1. Mn₃O₄F₂ [P2₁/c]: HSE sizes of the largest moments within atomic spheres (Mn) 3.37 μB
2. Ag₂SnTe₂Se [Cmc2₁], substitutional N impurity at the Te site (N_Te), in the growth regime where the defect forms most readily: r²SCAN+rVV10 with HSE06 band edges formation energy with Fermi level at valence band top (charge 0) 3.81 eV, formation energy with Fermi level at valence band top (charge -1) 3.90 eV
3. V₃ZnC [Cmcm]: r²SCAN elastic constant (C44) 64.0 GPa, elastic constant (C55) 96.1 GPa, elastic constant (C66) 135 GPa
4. Co(N₂H₅)₂(SO₄)₂ [P1̄]: r²SCAN+U+rVV10 volume 8.4 Å³/atom